C$_{12}$H$_{16}$OSe$_{2}$ (P$\bar{1}$, No. 2)
functional: r2SCAN+rVV10
principal component of the electric field gradient at the oxygen site: -18.6 ×10²¹ V/m²
electric field gradient asymmetry η at the oxygen nucleus: 0.92
magnitude of the O quadrupole coupling constant: 11.5 MHz
highest NQR transition frequency for O: 3.08 MHz

CsRb2LuTe3 (C2/m)
functional: r2SCAN+rVV10
principal component of the electric field gradient at the cesium site: 1.25 ×10²¹ V/m²
electric field gradient asymmetry η at the cesium nucleus: 0.52
magnitude of the Cs quadrupole coupling constant: 0.104 MHz
highest NQR transition frequency for Cs: 0.022 MHz
principal component of the electric field gradient at the lutetium site: 13.6 ×10²¹ V/m²
electric field gradient asymmetry η at the lutetium nucleus: 0.05

Sc$_{2}$AsO$_{2}$ (I4/mmm, No. 139)
functional: r2SCAN
principal component of the electric field gradient at the arsenic site: -28.1 ×10²¹ V/m²
electric field gradient asymmetry η at the arsenic nucleus: 0.00
magnitude of the As quadrupole coupling constant: 212 MHz
highest NQR transition frequency for As: 106 MHz
principal component of the electric field gradient at the scandium site: 2.77 ×10²¹ V/m²
electric field gradient asymmetry η at the scandium nucleus: 0.00

Sn$_{3}$AgTl$_{2}$S$_{8}$ (R3m, No. 160)
functional: r2SCAN+rVV10
principal component of the electric field gradient at the silver site: -0.59 ×10²¹ V/m²
electric field gradient asymmetry η at the silver nucleus: 0.00
principal component of the electric field gradient at the tin site: 3.76 ×10²¹ V/m²
electric field gradient asymmetry η at the tin nucleus: 0.03

BeCd$_{3}$Te$_{4}$ (P$\bar{4}$3m, No. 215)
functional: r2SCAN+rVV10
principal component of the electric field gradient at the cadmium site: 5.15 ×10²¹ V/m²
electric field gradient asymmetry η at the cadmium nucleus: 0.00
principal component of the electric field gradient at the beryllium site: 0.00 ×10²¹ V/m²
principal component of the electric field gradient at the tellurium site: 5.06 ×10²¹ V/m²
electric field gradient asymmetry η at the tellurium nucleus: 0.00

C$_{25}$H$_{30}$Cl$_{2}$FeN$_{6}$O$_{8}$ (P1, No. 1)
functional: r2SCAN+rVV10
principal component of the electric field gradient at the iron site: 1.94 ×10²¹ V/m²
electric field gradient asymmetry η at the iron nucleus: 0.83

K2SiO2(OH)2·5H2O (P21)
functional: r2SCAN+rVV10
principal component of the electric field gradient at the silicon site: -2.74 ×10²¹ V/m²
electric field gradient asymmetry η at the silicon nucleus: 0.57

Pd$_{5}$NiSe$_{8}$ (F$\bar{4}$3m, No. 216)
functional: r2SCAN
principal component of the electric field gradient at the nickel site: 0.00 ×10²¹ V/m²

PbSbF7 (P-1)
functional: r2SCAN+rVV10
principal component of the electric field gradient at the lead site: -25.8 ×10²¹ V/m²
electric field gradient asymmetry η at the lead nucleus: 0.91
principal component of the electric field gradient at the antimony site: 2.02 ×10²¹ V/m²
electric field gradient asymmetry η at the antimony nucleus: 0.16
magnitude of the Sb quadrupole coupling constant: 26.6 MHz
highest NQR transition frequency for Sb: 7.93 MHz

C$_{16}$H$_{20}$Br$_{4}$CdN$_{6}$O$_{8}$ (P$\bar{1}$, No. 2)
functional: r2SCAN+rVV10
principal component of the electric field gradient at the cadmium site: 6.97 ×10²¹ V/m²
electric field gradient asymmetry η at the cadmium nucleus: 0.42

CdTi$_{2}$C (P6$_{3}$/mmc, No. 194)
functional: r2SCAN
principal component of the electric field gradient at the titanium site: 3.22 ×10²¹ V/m²
electric field gradient asymmetry η at the titanium nucleus: 0.00
magnitude of the Ti quadrupole coupling constant: 19.2 MHz
highest NQR transition frequency for Ti: 4.12 MHz
principal component of the electric field gradient at the cadmium site: -18.9 ×10²¹ V/m²
electric field gradient asymmetry η at the cadmium nucleus: 0.00

Co$_{6}$LiGe$_{6}$ (P6/mmm, No. 191)
functional: r2SCAN
principal component of the electric field gradient at the lithium site: -0.02 ×10²¹ V/m²
principal component of the electric field gradient at the cobalt site: 3.14 ×10²¹ V/m²
electric field gradient asymmetry η at the cobalt nucleus: 0.36
magnitude of the Co quadrupole coupling constant: 31.9 MHz
highest NQR transition frequency for Co: 6.74 MHz

RbK2CeBr6 (P21/c)
functional: r2SCAN+U
principal component of the electric field gradient at the rubidium site: -2.02 ×10²¹ V/m²
electric field gradient asymmetry η at the rubidium nucleus: 0.41
magnitude of the Rb quadrupole coupling constant: 6.51 MHz
highest NQR transition frequency for Rb: 3.35 MHz
principal component of the electric field gradient at the potassium site: 1.10 ×10²¹ V/m²
electric field gradient asymmetry η at the potassium nucleus: 0.65

Pd4CuAl (C2/m)
functional: r2SCAN
principal component of the electric field gradient at the copper site: 1.13 ×10²¹ V/m²
electric field gradient asymmetry η at the copper nucleus: 0.26
magnitude of the Cu quadrupole coupling constant: 6.04 MHz
highest NQR transition frequency for Cu: 3.05 MHz
principal component of the electric field gradient at the aluminum site: -0.42 ×10²¹ V/m²
electric field gradient asymmetry η at the aluminum nucleus: 0.18

MoMg$_{2}$B$_{6}$ (P6/mmm, No. 191)
functional: r2SCAN
principal component of the electric field gradient at the magnesium site: -0.08 ×10²¹ V/m²
electric field gradient asymmetry η at the magnesium nucleus: 0.07
magnitude of the Mg quadrupole coupling constant: 0.367 MHz
highest NQR transition frequency for Mg: 0.110 MHz
principal component of the electric field gradient at the molybdenum site: 4.72 ×10²¹ V/m²
electric field gradient asymmetry η at the molybdenum nucleus: 0.02

groatite (NaCaMn$_{2}$H$_{2}$P$_{3}$O$_{12}$)
functional: r2SCAN+U
principal component of the electric field gradient at the sodium site: -1.15 ×10²¹ V/m²
electric field gradient asymmetry η at the sodium nucleus: 0.26
magnitude of the Na quadrupole coupling constant: 2.88 MHz
highest NQR transition frequency for Na: 1.46 MHz
principal component of the electric field gradient at the calcium site: -2.32 ×10²¹ V/m²
electric field gradient asymmetry η at the calcium nucleus: 0.05

CaPdScO4 (C2/c)
functional: r2SCAN
principal component of the electric field gradient at the calcium site: 3.94 ×10²¹ V/m²
electric field gradient asymmetry η at the calcium nucleus: 0.53
magnitude of the Ca quadrupole coupling constant: 3.89 MHz
highest NQR transition frequency for Ca: 0.810 MHz
principal component of the electric field gradient at the scandium site: -3.21 ×10²¹ V/m²
electric field gradient asymmetry η at the scandium nucleus: 0.76

RhLa$_{3}$Se$_{2}$ (I4/mmm, No. 139)
functional: r2SCAN+rVV10
principal component of the electric field gradient at the rhodium site: 21.0 ×10²¹ V/m²
electric field gradient asymmetry η at the rhodium nucleus: 0.00
principal component of the electric field gradient at the selenium site: -2.60 ×10²¹ V/m²
electric field gradient asymmetry η at the selenium nucleus: 0.00

Hf5MnRu4 (P4/mmm)
functional: r2SCAN
principal component of the electric field gradient at the manganese site: 1.24 ×10²¹ V/m²
electric field gradient asymmetry η at the manganese nucleus: 0.00
magnitude of the Mn quadrupole coupling constant: 9.88 MHz
highest NQR transition frequency for Mn: 2.97 MHz

Zr$_{3}$O$_{2}$ (R$\bar{3}$c, No. 167)
functional: r2SCAN
principal component of the electric field gradient at the zirconium site: 5.01 ×10²¹ V/m²
electric field gradient asymmetry η at the zirconium nucleus: 0.11
magnitude of the Zr quadrupole coupling constant: 21.3 MHz
highest NQR transition frequency for Zr: 6.38 MHz
principal component of the electric field gradient at the oxygen site: -1.42 ×10²¹ V/m²
electric field gradient asymmetry η at the oxygen nucleus: 0.00

SrSb2O6 (P63/mcm)
functional: r2SCAN
principal component of the electric field gradient at the strontium site: -5.16 ×10²¹ V/m²
electric field gradient asymmetry η at the strontium nucleus: 0.00
magnitude of the Sr quadrupole coupling constant: 38.0 MHz
highest NQR transition frequency for Sr: 6.34 MHz
principal component of the electric field gradient at the antimony site: 3.95 ×10²¹ V/m²
electric field gradient asymmetry η at the antimony nucleus: 0.00

SnNi$_{2}$Mg$_{2}$ (C2/c, No. 15)
functional: r2SCAN
principal component of the electric field gradient at the magnesium site: 0.96 ×10²¹ V/m²
electric field gradient asymmetry η at the magnesium nucleus: 0.98
magnitude of the Mg quadrupole coupling constant: 4.64 MHz
highest NQR transition frequency for Mg: 1.23 MHz
principal component of the electric field gradient at the nickel site: -1.55 ×10²¹ V/m²
electric field gradient asymmetry η at the nickel nucleus: 0.95

Y3AgAu2In3 (P-62m)
functional: r2SCAN
principal component of the electric field gradient at the yttrium site: -3.95 ×10²¹ V/m²
electric field gradient asymmetry η at the yttrium nucleus: 0.83
principal component of the electric field gradient at the silver site: 4.97 ×10²¹ V/m²
electric field gradient asymmetry η at the silver nucleus: 0.00
principal component of the electric field gradient at the indium site: -5.78 ×10²¹ V/m²
electric field gradient asymmetry η at the indium nucleus: 0.05

Cr$_{4}$MnMgSe$_{8}$ (F$\bar{4}$3m, No. 216)
functional: r2SCAN
principal component of the electric field gradient at the magnesium site: 0.00 ×10²¹ V/m²
principal component of the electric field gradient at the manganese site: 0.00 ×10²¹ V/m²
principal component of the electric field gradient at the chromium site: -0.95 ×10²¹ V/m²
electric field gradient asymmetry η at the chromium nucleus: 0.00
magnitude of the Cr quadrupole coupling constant: 3.43 MHz
highest NQR transition frequency for Cr: 1.72 MHz